Simulation summary

compound; symmetry; case; theory; remark; result
MoRu3P2 (molybdenum ruthenium phosphide); Pmc21, #26; -; r²SCAN; -; V/N 13.3 Å³ per atom
TiFeCo4 intermetallic; F-43m, #216; Cu substituting for Co (CuCo), 1-in-16 replacement; r²SCAN; doubtful; "D(E) averaged from about 0.4 eV below to about 0.4 eV above EF 0.960 states/eV per atom; spin polarization near EF -54.35 %; total magnetization of the cell 32.35 μB; largest single-site spin moment (m_max) 3.104 μB"
ordered In0.1875Ga0.75Al0.0625; P4/mmm, #123; -; r²SCAN; -; "average Bader volume per In atom 22.9 Å^3; average Bader volume per Ga atom 19.4 Å^3; average Bader volume per Al atom 13.6 Å^3"
TaMoO4 (tantalum molybdenum oxide); I41md, #109; (110) facet; r²SCAN; -; E_surf 1.39 J m-2
MnAu3Sn4 intermetallic; P-3m1, #164; -; r²SCAN; -; "maximum local magnetic moment 3.89 μB; magnetization 0.25 T; abs(P(EF)) 4 %; energy advantage of parallel spin alignment over the best alternative arrangement 20 meV per magnetic atom"
Pr2AuP3 (praseodymium gold phosphide); Pnma, #62; -; r²SCAN; -; bulk elastic modulus 79 GPa
ordered CaSe0.2S0.8; C2/m, #12; p-type transport; HSE06 + SOC; -; "Seebeck coefficient (1e+18 cm⁻³ doping, 600 K) 592 μV K⁻¹; Seebeck coefficient (1e+19 cm⁻³ doping, 600 K) 396 μV K⁻¹; Seebeck coefficient (1e+20 cm⁻³ doping, 600 K) 216 μV K⁻¹; Seebeck coefficient (1e+21 cm⁻³ doping, 600 K) 89 μV K⁻¹"
Ba2CaUO6 (barium calcium uranium oxide); P21/c, #14; -; HSE06; -; calculated band gap Eg 4.13 eV